Computed values

When C2/m Sb2AsS2(20-1) on I4/mmm SrO2(001) is calculated with r2SCAN+rVV10 with HSE06 band edges, the valence offset (film less substrate) is 1.97 eV and the conduction offset (film less substrate) is -2.13 eV.
When AgIn<sub>5</sub>Se<sub>8</sub>(001) [P-42m] deposited on SrSnO<sub>3</sub>(010) [Pnma] is calculated with r2SCAN+rVV10 with HSE06 band edges, the valence offset (film less substrate) is 0.741 eV and the conduction offset (film less substrate) is -1.65 eV.
When MoO<sub>3</sub>(100) [Pnma] deposited on HfO<sub>2</sub>(100) [P4<sub>2</sub>/nmc] is calculated with r2SCAN+rVV10 with HSE06 band edges, the valence offset (film less substrate) is -1.78 eV and the conduction offset (film less substrate) is -4.89 eV.
When GaP(100) [F-43m] deposited on PbTiO<sub>3</sub>(100) [Pm-3m] is calculated with r2SCAN+rVV10 with HSE06 band edges, the valence offset (film less substrate) is 1.48 eV and the conduction offset (film less substrate) is 0.982 eV.
When InSb(111)A [F-43m] deposited on TiS<sub>2</sub>(0001) [P-3m1] is calculated with r2SCAN+rVV10 with HSE06 band edges, the valence offset (film less substrate) is 0.448 eV.
We ran r2SCAN+rVV10 with HSE06 band edges on LaOS(201) [Cmce] deposited on BaSnO<sub>3</sub>(100) [Pm-3m] and found that its valence offset (film less substrate) is 2.57 eV and its conduction offset (film less substrate) is 2.50 eV.
We ran r2SCAN+rVV10 with HSE06 band edges on SrHCl(001) [P4/nmm] deposited on SnO(001) [P4/nmm] and found that its valence offset (film less substrate) is -2.31 eV and its conduction offset (film less substrate) is 2.49 eV.
We ran r2SCAN+rVV10 with HSE06 band edges on MgPSe<sub>3</sub>(0001) [R-3] deposited on Sc<sub>2</sub>O<sub>2</sub>S(0001) [P6<sub>3</sub>/mmc] and found that its valence offset (film less substrate) is -1.07 eV and its conduction offset (film less substrate) is -1.31 eV.
When GaP(111)B [F-43m] deposited on GaSe(0001) [P-6m2] is calculated with r2SCAN+rVV10 with HSE06 band edges, the valence offset (film less substrate) is 1.21 eV and the conduction offset (film less substrate) is 1.64 eV.
We ran r2SCAN+rVV10 with HSE06 band edges on Si<sub>3</sub>N<sub>4</sub>(10-10) [P31c] deposited on SrTiO<sub>3</sub>(110) [Pm-3m] and found that its valence offset (film less substrate) is 1.92 eV and its conduction offset (film less substrate) is 4.73 eV.
When BaAgSb(10-10) [P6<sub>3</sub>/mmc] deposited on CdZnTe<sub>2</sub>(100) [P-4m2] [zincblende (110)] is calculated with r2SCAN+rVV10 with HSE06 band edges, the valence offset (film less substrate) is 1.16 eV and the conduction offset (film less substrate) is -0.01 eV.
When ScAuSn(110) [F-43m] deposited on BAs(110) [F-43m] is calculated with r2SCAN+rVV10 with HSE06 band edges, the valence offset (film less substrate) is 0.46 eV and the conduction offset (film less substrate) is -1.14 eV.
We ran r2SCAN+rVV10 with HSE06 band edges on Fm-3m KCl(100) on Pm-3m SrTiO3(100) and found that its valence offset (film less substrate) is -0.387 eV and its conduction offset (film less substrate) is 2.87 eV.
We ran r2SCAN+rVV10 with HSE06 band edges on YF<sub>3</sub>(111) [Pnma] deposited on InSb(110) [F-43m] and found that its valence offset (film less substrate) is -6.37 eV and its conduction offset (film less substrate) is 3.85 eV.
When P-3m1 Ac2O3(0001) on P63/mmc InSe(0001) is calculated with r2SCAN+rVV10 with HSE06 band edges, the valence offset (film less substrate) is -0.28 eV and the conduction offset (film less substrate) is 3.48 eV.
When Er<sub>2</sub>O<sub>2</sub>Se(01-11) [P-3m1] deposited on AgScSe<sub>2</sub>(10-14) [P-3m1] is calculated with r2SCAN+rVV10 with HSE06 band edges (remark: 4f levels left out), the valence offset (film less substrate) is -0.536 eV and the conduction offset (film less substrate) is 1.09 eV.
When I-42d AgGaTe2(110) on I-42d CuAlTe2(110) is calculated with r2SCAN+rVV10 (remark: not checked against measurements), the valence offset (film less substrate) is -0.09 eV and the conduction offset (film less substrate) is -1.04 eV.
When SiO<sub>2</sub>(001) [P4<sub>1</sub>2<sub>1</sub>2] deposited on HfO<sub>2</sub>(100) [Pca2<sub>1</sub>] is calculated with r2SCAN+rVV10 with HSE06 band edges, the valence offset (film less substrate) is -0.913 eV and the conduction offset (film less substrate) is 0.602 eV.
We ran r2SCAN+rVV10 with HSE06 band edges on NiBr<sub>2</sub>(0001) [R-3m] deposited on ZnO<sub>2</sub>H<sub>2</sub>(010) [P2<sub>1</sub>2<sub>1</sub>2<sub>1</sub>] and found that its valence offset (film less substrate) is 0.517 eV and its conduction offset (film less substrate) is -1.12 eV.
We ran r2SCAN+rVV10 with HSE06 band edges on MoS<sub>2</sub>(0001) [R3m] deposited on CdTe(111)B [F-43m] and found that its valence offset (film less substrate) is 0.51 eV and its conduction offset (film less substrate) is 0.63 eV.
We ran r2SCAN+rVV10 with HSE06 band edges on MoTe<sub>2</sub>(0001) [P6<sub>3</sub>/mmc] deposited on BeSe(111)A [F-43m] and found that its valence offset (film less substrate) is -0.26 eV and its conduction offset (film less substrate) is -2.39 eV.
When F-43m AlSb(110) on P-4m2 InGaSb2(112) [zincblende (110)] is calculated with r2SCAN+rVV10 with HSE06 band edges (remark: not checked against measurements), the valence offset (film less substrate) is -0.62 eV and the conduction offset (film less substrate) is 0.82 eV.
When TeO<sub>3</sub>(11-20) [R-3c] deposited on KSnAs(10-10) [P6<sub>3</sub>mc] is calculated with r2SCAN+rVV10 with HSE06 band edges, the valence offset (film less substrate) is -3.68 eV and the conduction offset (film less substrate) is -1.40 eV.
We ran r2SCAN+rVV10 with HSE06 band edges on Sc<sub>2</sub>Se<sub>3</sub>(001) [Fddd] deposited on SrTiO<sub>3</sub>(110) [Pm-3m] and found that its valence offset (film less substrate) is 1.73 eV and its conduction offset (film less substrate) is -0.35 eV.